Computed values

| crystal | symmetry | theory | result |
|---|---|---|---|
| Ba2LaCu6 | P6/mmm | DFT-r2SCAN | reflectance (450 nm) 49 %; reflectance (550 nm) 46 %; reflectance (633 nm) 55 %; reflectance (650 nm) 57 % |
| BaSrInAsO6 | F-43m | MACE-MPA-0 (machine-learned potential) | lowest optical phonon at the zone centre (negative if imaginary) -75.76 cm⁻¹ |